Computed values

Formula	Space group	Theory	Result
monoclinic silver diphosphide	P2₁/c, monoclinic	r2SCAN	field gradient Vzz (Ag) -7.28 ×10²¹ V/m²; field gradient's asymmetry (Ag) 0.53
monoclinic ScZrAg	C2/m, monoclinic	r2SCAN	field gradient Vzz (Sc) -1.60 ×10²¹ V/m²; field gradient's asymmetry (Sc) 0.66; quadrupole coupling size (Sc) 8.52 MHz; highest NQR line (Sc) 1.74 MHz; field gradient Vzz (Zr) 8.58 ×10²¹ V/m²; field gradient's asymmetry (Zr) 0.01
monoclinic ZnGa₆Sn₂	C2/m, monoclinic	r2SCAN	field gradient Vzz (Zn) 1.28 ×10²¹ V/m²; field gradient's asymmetry (Zn) 0.55; quadrupole coupling size (Zn) 3.77 MHz; highest NQR line (Zn) 1.07 MHz; field gradient Vzz (Sn) -4.36 ×10²¹ V/m²; field gradient's asymmetry (Sn) 0.10
orthorhombic WAlGe	F222, orthorhombic	r2SCAN	field gradient Vzz (Al) -2.75 ×10²¹ V/m²; field gradient's asymmetry (Al) 0.36; quadrupole coupling size (Al) 9.74 MHz; highest NQR line (Al) 2.85 MHz; field gradient Vzz (Ge) -7.03 ×10²¹ V/m²; field gradient's asymmetry (Ge) 0.82